First-principles data

We ran PBEsol on CsRbAg2SSe (Amm2) and found that its unit cell volume is 430.4 Å³ and its number of formula units Z is 2.